First-principles data

r2SCAN+rVV10 predicts that TaNb6C [Cm] has a magnetic moment per formula unit of 0.00 μB.
r2SCAN+rVV10 predicts that Sc2InS [R-3m] has a magnetic moment per formula unit of 0.00 μB.
r²SCAN gives monoclinic La2MgPtSe5 [P21/c] a magnetic moment per formula unit of 0.00 μB.
r²SCAN predicts that monoclinic Pd13Te2 [C2/m] has a magnetic moment per formula unit of 0.00 μB.
r²SCAN predicts that RaAmO3 [R-3c] has a magnetic moment per formula unit of 0.00 μB.
r2SCAN+U gives monoclinic Ba3CdCo2O6 [C2] a magnetic moment per formula unit of 0.00 μB.
r²SCAN gives monoclinic Y2Rh2Si [C2/c] a magnetic moment per formula unit of 0.00 μB.
rev-vdW-DF2+SOC predicts that monoclinic TiMn2S6 [C2/m] (remark: other calculations of this phase find no net moment) has a magnetic moment per formula unit of 5.45 μB.